{"compound": "SnS(100) grown on CeO2(111)", "method": "r²SCAN+rVV10", "work of separation [J m⁻²]": 0.47, "minimum interfacial distance [Å]": 2.21, "interface dipole Δ [eV]": -0.06}
{"compound": "NaPbSb", "space_group": "P4/nmm", "method": "DFT-PBEsol", "lowest zone-center optical phonon frequency (negative if imaginary) [cm-1]": 29.31}
{"compound": "A-Nd2O3", "method": "hybrid DFT (HSE06)", "remark": "4f moments left out", "net magnetization [μB/atom]": 0.0}
{"compound": "Sr2LaGaO5", "space_group": "Fmmm", "method": "DFT (r2SCAN)", "bulk modulus [GPa]": 107}
{"compound": "Mg3Pd3In", "space_group": "R-3m", "method": "DFT (r2SCAN)", "reflectance dip wavelength [nm]": 440, "dip reflectivity R_dip [%]": 37}
{"compound": "Si2ON2", "space_group": "Cmc21", "method": "DFT (r2SCAN)", "remark": "signs depend on the cell's orientation", "r23 Pockels coefficient [pm/V]": -0.54, "r51 Pockels coefficient [pm/V]": -0.15, "r13 Pockels coefficient [pm/V]": -0.08}
{"compound": "Ba3FeTa2O9", "space_group": "P-3m1", "system": "(0001)-plane biaxial strain: +3%", "method": "optB88-vdW", "average DOS within approximately ±0.4 eV of the Fermi level [states/eV per atom]": 0.211, "degree of spin polarisation around EF [%]": -100, "largest local magnetic moment (spin contribution) [μB]": 3.602}
{"compound": "NaSeO2Cl", "space_group": "P21/m", "method": "hybrid DFT (HSE06)", "theoretical Eg (direct) [eV]": 3.66, "theoretical E_gap with SO coupling [eV]": 3.51}
{"compound": "CaAu2Al (100) surface", "space_group": "Pnma", "system": "7.5 Å thick film", "method": "DFT-PBEsol", "work function Φ [eV]": 4.3}
{"compound": "HgC4N2H4Cl2", "space_group": "Imma", "method": "hybrid DFT (HSE06)", "theoretical electronic band gap [eV]": 3.4}
{"compound": "Ca5Ge2Si", "space_group": "I4/mcm", "method": "DFT (r2SCAN)", "ε″ (interband, 0.5 eV)": 3.9, "ε″ (interband, 0.75 eV)": 3.6, "ε″ (interband, 1 eV)": 6.3, "ε″ (interband, 1.25 eV)": 7.3, "ε″ (interband, 1.5 eV)": 8.8, "ε″ (interband, 2 eV)": 11}
{"compound": "ReSi on Si(001), with segregated Au", "method": "r²SCAN with HSE06 band edges", "remark": "this method failed its lab check", "electron injection barrier [eV]": 0.58, "hole injection barrier [eV]": 0.54}
{"compound": "Mg2Pb3S3Se2", "space_group": "R-3m", "system": "(10-10)-plane biaxial strain: -2%", "method": "hybrid DFT (HSE06)", "remark": "without LO-TO splitting", "maximum zone-center phonon frequency (no LO-TO splitting) [cm-1]": 311}
{"compound": "Al3SbS4Se2", "space_group": "Cm", "method": "hybrid DFT (HSE06)", "remark": "without LO-TO splitting", "maximum zone-center phonon frequency (no LO-TO splitting) [cm-1]": 511}
{"compound": "In4P2AsSb", "space_group": "P3m1", "system": "-3% biaxial strain in the (0001) plane, other dimensions held", "method": "DFT (r2SCAN)", "lowest zone-center optical phonon frequency (negative if imaginary) [cm-1]": 27.32}
{"compound": "Pb2PdBr6", "space_group": "P21/c", "system": "electron carriers", "method": "r²SCAN + SOC", "remark": "The undoped crystal's own electrons and holes change the coefficient by 10 μV/K or more up to 10¹⁸ per cm³ at 900 K, and the second set's often at heavier doping and lower temperature too. Those values hang on the gap, and on giving electrons and holes the same relaxation time. r2SCAN usually makes a gap too narrow. HSE06 gives these bands a gap of 2.34 eV", "Seebeck coefficient S at T = 300 K and doping concentration 1e+18 cm⁻³ [uV/K]": -668, "Seebeck coefficient S at T = 300 K and doping concentration 1e+19 cm⁻³ [uV/K]": -470, "Seebeck coefficient S at T = 300 K and doping concentration 1e+20 cm⁻³ [uV/K]": -276, "Seebeck coefficient S at T = 300 K and doping concentration 1e+21 cm⁻³ [uV/K]": -101}
{"compound": "amorphous SiAlCaON (26.8 at.% Si, 12.4 at.% Al, 2.1 at.% Ca, 28.2 at.% O and 30.6 at.% N)", "method": "r²SCAN with HSE06's shift", "remark": "a learned potential made the glass", "theoretical optical band gap Eg from the Tauc plot [eV]": 4.985, "refractive index at 633 nm": 1.823}
{"compound": "RhPdZn2", "space_group": "P4/mmm", "method": "MS-B86bl", "ΔHf [eV atom⁻¹]": -0.5}
{"compound": "Sr2SmSbO6", "space_group": "P21/c", "system": "Sb on Sm's site, in the growth that favours it most", "method": "r²SCAN with HSE06 band edges", "remark": "further charges may be stable", "midgap formation energy [eV]": 0.77}
{"compound": "Y2AuAl6Si4", "space_group": "R-3m", "method": "DFT (r2SCAN)", "remark": "metallic, and in good metals electrons carry most of the heat", "bulk/shear modulus ratio": 1.71, "speed of longitudinal sound waves [km/s]": 6.17, "shear-wave speed cs [km/s]": 3.53, "average acoustic velocity [km/s]": 3.93, "θD [K]": 433, "minimal lattice thermal conductivity (k_min) [W m-1 K-1]": 1.0}
{"compound": "Zn5Al", "space_group": "Cmmm", "method": "DFT (r2SCAN)", "minimum Zn–Zn interatomic distance [Å]": 2.74, "minimum zinc–aluminum bond distance d_min [Å]": 2.75}
{"compound": "Ca4NpN5", "space_group": "I4/m", "method": "DFT (r2SCAN)", "ΔHf [eV atom⁻¹]": -1.3}
{"compound": "BeZn3TeS3", "space_group": "R3m", "method": "DFT-PBEsol", "lowest zone-center optical phonon frequency (negative if imaginary) [cm-1]": 78.14, "average ε∞": 6.696, "zero-frequency electronic refractive index (directional average)": 2.588}
{"compound": "MgNb4O10", "space_group": "P1", "system": "evaluated at temperature T = 600 K", "method": "DFT (r2SCAN)", "third-order anharmonic force in classically sampled thermal configurations as a percent of the harmonic force": 21, "percent 4-phonon contribution to τ⁻¹ of heat-carrying phonons": 8, "percentage of κ_lat carried by phonon coherences": 22}